Ca3HgTi4O12 (P4_22_12) | r2SCANh | net moment: 0.00 μB/formula unit
WCoP (P-62m) | r2SCAN (remark: the magnetic order is undecided) | net moment: 0.1 μB/formula unit
ScTiGe (P-62m) | r2SCAN | total magnetic moment: 0.2 μB/formula unit
GeSiB2As4O13 (P2_1) | HSE06 | net magnetisation per formula unit: 0.00 Bohr magnetons
CaY3ZnGaSe8 (Pmn2_1) | r2SCAN+rVV10 | net moment per formula unit: 0.00 μB
Rb2KCrF6 (I4/m) | r2SCAN+U | total spin moment: 3.0 μB/formula unit
Cs2CaYBr6 (R3m) | r2SCAN+rVV10 | total magnetic moment per formula unit: 0.00 μB
SbVO4 (I-4m2) | HSEsol (remark: not the ground state) | total spin moment per formula unit: 2.00 μB
Sr2AsF (Pnma) | r2SCAN | magnetic moment: 0.00 μB/formula unit
Ag2UCl6 (P321) | r2SCAN+rVV10 | net moment per formula unit: 0.00 μB
CsLiCoF4 (P2_1/c) | PBE+U (remark: another spin order may be lower) | magnetic moment: 3.00 μB/formula unit
Zn4Be3Si3O13 (P-43n) | r2SCAN | total spin moment: 0.00 μB/formula unit
SrNi2O4 (Pnma) | r2SCAN (remark: another spin order may be lower) | magnetic moment per formula unit: 2.00 μB
PrScSi (I4/mmm) | PBEsol+SOC | magnetic moment per formula unit: 2.75 μB
Zr3Fe (P4/mmm) | r2SCAN (remark: another spin order may be lower) | net magnetisation per formula unit: 0.99 Bohr magnetons
CsCa(CO3)F (P-62m) | r2SCAN | total spin moment: 0.00 μB per formula unit
NaSrFe2F7 (Imma) | PBE+U | net moment: 0.00 μB/formula unit
Ba5Zn3Ga2Pb (P-6m2) | r2SCAN | net moment per formula unit: 0.00 μB
MnS2 (Fd-3m) | PBEsol | magnetic moment per formula unit: 2.82 μB
AlReO4 (P2_1/c) | r2SCAN | total spin moment per formula unit: 0.00 μB
Fe2Ni9Si (P4/mmm) | BEEF-vdW (remark: another spin order may be lower) | total spin moment per formula unit: 10.16 μB
MnAl2B6 (R-3m) | LDA (remark: other calculations of this phase find no net moment) | magnetic moment: 0.96 μB per formula unit
ZrCoPd2 (Cm) | r2SCAN (remark: the magnetic order is undecided) | magnetic moment per formula unit: 0.00 μB
L21 Rh2MnGe | r2SCAN | magnetic moment: 5.01 μB per formula unit